Computed values

La2CuAl3 (P63/mmc) | r2SCAN | optical reflectivity R at 450 nm: 62 % | optical reflectivity R at 550 nm: 65 % | optical reflectivity R at 633 nm: 62 % | optical reflectivity R at 650 nm: 61 %